First-principles data

Compound  Symmetry  System  Method  Result
CeAgBiS4  Imma  -  r2SCAN+rVV10  formation energy -1.02 eV/atom
NaSr2CrF8  P2_1/c, No. 14  -  DFT-HSE06  calculated band gap 5.95 eV
Fe2Hf3Si4  C2/m  (010) surface, 5.8 Å film  DFT-r2SCAN  net magnetic moment 0.52 μB/atom
InZr2TiN5  Pmn2_1, No. 31  -  DFT-r2SCAN  net magnetic moment 0.00 μB/atom